{"formula": "tetragonal Pd-Cu-Sn compound Pd6CuSn2", "sg": "P42/mnm, no. 136", "xc": "r2SCAN meta-GGA", "calculated band gap with SOC [eV]": 0.00}
{"formula": "BaAg2Sn3", "sg": "P6/mmm", "xc": "r2SCAN meta-GGA", "calculated band gap with SOC [eV]": 0.00}
{"formula": "orthorhombic Ir-Zn compound IrZn2", "sg": "Pnma, no. 62", "xc": "r2SCAN meta-GGA", "calculated band gap with SOC [eV]": 0.00, "measured": "IrZn2 (phase not stated): band gap 0 eV (a metal, no gap)"}
{"formula": "orthorhombic lanthanum platinum nitride La6PtN4", "sg": "Cmcm, no. 63", "xc": "r2SCAN meta-GGA", "calculated band gap with SOC [eV]": 0.00}
{"formula": "monoclinic Zr-Au-Zn compound ZrAu3Zn", "sg": "C2/m, no. 12", "xc": "r2SCAN meta-GGA", "calculated band gap with SOC [eV]": 0.00}
{"formula": "cubic Ca-Pt-Ag compound CaPt4Ag", "sg": "F-43m, no. 216", "xc": "r2SCAN meta-GGA", "calculated band gap with SOC [eV]": 0.00}
{"formula": "tetragonal yttrium nickel platinum germanide Y2NiPt4Ge3", "sg": "P-4m2, no. 115", "xc": "r2SCAN meta-GGA", "calculated band gap with SOC [eV]": 0.00}
{"formula": "LiUNpSe4", "sg": "Imma", "xc": "r2SCAN+rVV10", "calculated band gap with SOC [eV]": 0.00}
{"formula": "tetragonal lanthanum gold germanide LaAu4Ge2", "sg": "P42/mnm, no. 136", "xc": "r2SCAN meta-GGA", "calculated band gap with SOC [eV]": 0.00}
{"formula": "tetragonal Y-Ag-Au-Al compound Y2AgAu4Al3", "sg": "P-4m2, no. 115", "xc": "r2SCAN meta-GGA", "calculated band gap with SOC [eV]": 0.00}
{"formula": "orthorhombic La-Rh-Sn compound La3RhSn", "sg": "Pnma, no. 62", "xc": "r2SCAN meta-GGA", "calculated band gap with SOC [eV]": 0.00}
{"formula": "Sr0.25Ba0.75WO4", "sg": "I41/a, no. 88", "case": "random-alloy phase", "xc": "HSE06 hybrid DFT", "calculated band gap with SOC [eV]": 6.24, "calculated E_g^dir [eV]": 6.31, "calculated band gap bowing parameter [eV]": 0.07}
{"formula": "Ge0.722Si2.278N4", "sg": "P63/m, no. 176", "case": "random-alloy phase", "xc": "HSE06 hybrid DFT", "calculated band gap with SOC [eV]": 5.44, "calculated E_g^dir [eV]": 5.59}
{"formula": "Sc3Hf2Co2", "sg": "C2/m", "xc": "r2SCAN meta-GGA", "calculated band gap with SOC [eV]": 0.00}
{"formula": "orthorhombic Mg-Ir compound MgIr", "sg": "Cmmm, no. 65", "xc": "r2SCAN meta-GGA", "calculated band gap with SOC [eV]": 0.00}
{"formula": "trigonal MgCrTeO6", "sg": "P-31c, no. 163", "xc": "r2SCAN meta-GGA", "calculated band gap with SOC [eV]": 0.00}